At the HSE06 + spin-orbit coupling level, conduction electrons in MgSe (magnesium selenide) (#160) shows a peak relaxation-time-normalized power factor at 300 K of 1.9 ×10¹⁰ W/(m K² s), a peak relaxation-time-normalized power factor at 600 K of 5.1 ×10¹⁰ W/(m K² s) and a peak relaxation-time-normalized power factor at 900 K of 9.2 ×10¹⁰ W/(m K² s).
According to r2SCAN meta-GGA, Cu2 Pd2 Zn3 (#12) has a lightness in the CIE L*a*b* color space of 86, a CIE 1976 a* coordinate of 1, a CIELAB b* (+ yellow, − blue) of 12 and a C*ab of 12.